{"compound": "AgCu2Ga2", "space_group": "Cmmm", "method": "r²SCAN", "intraband plasma frequency [eV]": 7.26, "Fermi velocity v_F (rms) [×10⁵ m/s]": 11.0, "ρ_0 × λ [×10⁻¹⁶ Ω m²]": 10.8, "ħω_p,min [eV]": 6.24, "largest principal plasma frequency [eV]": 8.43, "ρ_0λ along the best axis [×10⁻¹⁶ Ω m²]": 8.60}
{"compound": "In2LaSc2", "space_group": "P4/mbm", "method": "r²SCAN", "intraband plasma frequency [eV]": 2.87, "Fermi velocity v_F (rms) [×10⁵ m/s]": 3.17, "ρ_0 × λ [×10⁻¹⁶ Ω m²]": 21.3, "ħω_p,min [eV]": 2.07, "largest principal plasma frequency [eV]": 4.02, "ρ_0λ along the best axis [×10⁻¹⁶ Ω m²]": 13.0}